Computed values

compound & symmetry & method & net spin moment with SOC [μB per formula unit] \\
\hline
NbTa12O33 & C2, #5 & DFT-r2SCAN & 0.99 \\
AuPd2Y5 & I4/mcm, #140 & DFT-r2SCAN & 0.58 \\
Bi3Ru3O11 & Pn-3 & DFT-r2SCAN & 0.64 \\
SnIrLaH2 & P63/mmc, #194 & DFT-r2SCAN & 0.20 \\
Ga2Pt2Ni3 & C2/m, #12 & DFT-r2SCAN & 1.10 \\
Ir6Ni5W & Immm, #71 & DFT-r2SCAN & 1.22 \\
BiRhSr4 & C2/c, #15 & DFT-r2SCAN & 0.19 \\
Ni10HfLa & Pmmm, #47 & DFT-r2SCAN & 3.28 \\
Y6AuC3 & P21/m & DFT-r2SCAN & 0.45 \\
AlWV2 & Ama2, #40 & DFT-r2SCAN & 0.87 \\
V3Hf2Ge & P63/mmc, #194 & DFT-r2SCAN & 1.01 \\
BiLa8Sb5 & I-4, #82 & r2SCAN+rVV10 & 2.21 \\